First-principles data

According to r²SCAN with HSE06 band edges, N on O's site in ilmenite-type ZnSnO3 [R-3] has a unpaired electrons (charge +3) of 0.00, a unpaired electrons (charge +1) of 2, a unpaired electrons (charge 0) of 1 and a unpaired electrons (charge -1) of 0.00.
According to r²SCAN with HSE06 band edges, Sn at the Bi position in barium lanthanum bismuth oxide Ba2LaBiO6 [C2/m] has a unpaired electrons (charge +1) of 0.00, a unpaired electrons (charge 0) of 1 and a unpaired electrons (charge -1) of 0.00.
According to r²SCAN with HSE06 band edges, a vacant Nb site in strontium bismuth niobium oxide SrBi2Nb2O9 [Cmc21] has a unpaired electrons (charge +1) of 0.00, a unpaired electrons (charge 0) of 1, a unpaired electrons (charge -1) of 2, a unpaired electrons (charge -2) of 1, a unpaired electrons (charge -3) of 0.00 and a unpaired electrons (charge -5) of 0.00.
According to r²SCAN with HSE06 band edges, a native Al interstitial in indium aluminum phosphide InAlP2 [P-4m2] (remark: further charges may be stable) has a unpaired electrons (charge +3) of 0.00, a unpaired electrons (charge +2) of 1, a unpaired electrons (charge +1) of 0.00 and a unpaired electrons (charge -1) of 0.00.